Computed values

Q: What does r2SCAN+rVV10 give for In3AlSb4 (P-43m)?
A: The bulk over shear modulus is 1.99, the longitudinal sound speed is 3.89 km/s, the transverse sound speed is 2.13 km/s, the mean sound speed is 2.38 km/s, the Debye temperature is 220 K and the minimum lattice thermal conductivity is 0.44 W/(m K).

Task: estimate the r2SCAN+rVV10 result for tetragonal La₂CoInBi (#123) (remark: metallic, and in good metals electrons carry most of the heat).
Answer: bulk over shear modulus 2.07, longitudinal sound speed 3.60 km/s, transverse sound speed 1.95 km/s, mean sound speed 2.18 km/s, Debye temperature 216 K and minimum lattice thermal conductivity 0.46 W/(m K)

Task: estimate the r²SCAN result for monoclinic LaY₃Mg (#12) (remark: metallic, and in good metals electrons carry most of the heat).
Answer: bulk over shear modulus 1.59, longitudinal sound speed 3.92 km/s, transverse sound speed 2.30 km/s, mean sound speed 2.55 km/s, Debye temperature 237 K and minimum lattice thermal conductivity 0.47 W/(m K)

Task: estimate the r2SCAN+rVV10 result for triclinic (O₂)Sb(Cl₂)F₆ (#2).
Answer: bulk over shear modulus 2.86, longitudinal sound speed 2.51 km/s, transverse sound speed 1.23 km/s, mean sound speed 1.38 km/s, Debye temperature 162 K and minimum lattice thermal conductivity 0.43 W/(m K)

Task: estimate the r²SCAN result for tetragonal La₂Sc₂Ge₂C (#139) (remark: metallic, and in good metals electrons carry most of the heat).
Answer: bulk over shear modulus 1.41, longitudinal sound speed 5.18 km/s, transverse sound speed 3.13 km/s, mean sound speed 3.46 km/s, Debye temperature 362 K and minimum lattice thermal conductivity 0.78 W/(m K)

Q: What does r2SCAN+U give for Mg30MnTiO32 (P4/mmm)?
A: The bulk over shear modulus is 1.39, the longitudinal sound speed is 9.37 km/s, the transverse sound speed is 5.68 km/s, the mean sound speed is 6.27 km/s, the Debye temperature is 884 K and the minimum lattice thermal conductivity is 2.6 W/(m K).

Task: estimate the r²SCAN result for tetragonal LaSc₄ (#87) (remark: metallic, and in good metals electrons carry most of the heat).
Answer: bulk over shear modulus 2.59, longitudinal sound speed 4.18 km/s, transverse sound speed 2.11 km/s, mean sound speed 2.36 km/s, Debye temperature 234 K and minimum lattice thermal conductivity 0.52 W/(m K)

Q: What does r²SCAN give for tetragonal Ca₂Cu₃ZnGe₄ (#115) (remark: metallic, and in good metals electrons carry most of the heat)?
A: The bulk over shear modulus is 2.30, the longitudinal sound speed is 4.72 km/s, the transverse sound speed is 2.48 km/s, the mean sound speed is 2.77 km/s, the Debye temperature is 317 K and the minimum lattice thermal conductivity is 0.80 W/(m K).

Task: estimate the r²SCAN result for monoclinic Y₂PtSn (#11) (remark: metallic, and in good metals electrons carry most of the heat).
Answer: bulk over shear modulus 2.09, longitudinal sound speed 4.07 km/s, transverse sound speed 2.20 km/s, mean sound speed 2.45 km/s, Debye temperature 250 K and minimum lattice thermal conductivity 0.55 W/(m K)

Q: What does r2SCAN+rVV10 give for BaGaAlSe4 (P4/nbm)?
A: The bulk over shear modulus is 1.74, the longitudinal sound speed is 3.55 km/s, the transverse sound speed is 2.03 km/s, the mean sound speed is 2.25 km/s, the Debye temperature is 219 K and the minimum lattice thermal conductivity is 0.45 W/(m K).

Task: estimate the r²SCAN result for orthorhombic CaMg₃Pd (#65) (remark: metallic, and in good metals electrons carry most of the heat).
Answer: bulk over shear modulus 1.91, longitudinal sound speed 4.92 km/s, transverse sound speed 2.73 km/s, mean sound speed 3.04 km/s, Debye temperature 317 K and minimum lattice thermal conductivity 0.71 W/(m K)

Task: estimate the r2SCAN+rVV10 result for triclinic C₁₈H₂₂Br₄Hg₂S₂ (#2).
Answer: bulk over shear modulus 3.23, longitudinal sound speed 2.56 km/s, transverse sound speed 1.20 km/s, mean sound speed 1.35 km/s, Debye temperature 175 K and minimum lattice thermal conductivity 0.53 W/(m K)

Q: What does r²SCAN give for trigonal La₃Zn₂Al (#164) (remark: metallic, and in good metals electrons carry most of the heat)?
A: The bulk over shear modulus is 1.82, the longitudinal sound speed is 3.77 km/s, the transverse sound speed is 2.12 km/s, the mean sound speed is 2.36 km/s, the Debye temperature is 234 K and the minimum lattice thermal conductivity is 0.50 W/(m K).

Task: estimate the r²SCAN result for trigonal KLaFe(CN)₆ (#163).
Answer: bulk over shear modulus 2.60, longitudinal sound speed 4.43 km/s, transverse sound speed 2.23 km/s, mean sound speed 2.50 km/s, Debye temperature 283 K and minimum lattice thermal conductivity 0.71 W/(m K)

Q: What does r²SCAN give for hexagonal YMg₃Cu₂ (#194) (remark: metallic, and in good metals electrons carry most of the heat)?
A: The bulk over shear modulus is 2.30, the longitudinal sound speed is 4.82 km/s, the transverse sound speed is 2.53 km/s, the mean sound speed is 2.83 km/s, the Debye temperature is 313 K and the minimum lattice thermal conductivity is 0.76 W/(m K).

Q: What does r²SCAN give for Sc3Ru2RhGa3 (P-62m) (remark: metallic, and in good metals electrons carry most of the heat)?
A: The bulk over shear modulus is 4.28, the longitudinal sound speed is 4.93 km/s, the transverse sound speed is 2.08 km/s, the mean sound speed is 2.35 km/s, the Debye temperature is 275 K and the minimum lattice thermal conductivity is 0.78 W/(m K).